Computed values

Ti4B4CO in R3m by r2SCAN => magnetic moment 0.0 μB per atom
orthorhombic Cd2MgS3 in Cmc21 by r2SCAN => magnetic moment 0.0 μB per atom
cubic BiNi4Sc in F-43m by r2SCAN => magnetic moment 0.2 μB per atom
monoclinic V2HfBa3O9 in C2 by r2SCAN+U => magnetic moment 0.0 μB per atom
NaReH2Cl8 in P-1 by r2SCAN+rVV10 => magnetic moment 0.0 μB per atom
YAcNpO6 in P-31c by r2SCAN+U => magnetic moment 0.1 μB per atom
rhombohedral NH4FeS2O8 in R3 by r2SCAN+U+rVV10 => magnetic moment 0.0 μB per atom
orthorhombic SnZnN2 in Pna21 by r2SCAN+rVV10 => magnetic moment 0.0 μB per atom
Fr2NiCrS4 in P-1 by r2SCAN+rVV10 => magnetic moment 0.0 μB per atom
PuRe2SiC in Cmcm by r2SCAN => magnetic moment 0.0 μB per atom
Na3MnCr3S8 in R-3m by r2SCAN => magnetic moment 0.8 μB per atom
Sm3GaS6 in Cmc21 by r2SCAN (remark: 4f moments left out) => magnetic moment 0.0 μB per atom